| Crystal | Space group | Theory | Remark | ΔEf [eV/atom] |
|---|---|---|---|---|
| CuPd4La | Cmmm | DFT (LDA) | doubtful: it includes the strain energy of another functional's geometry | -0.53 |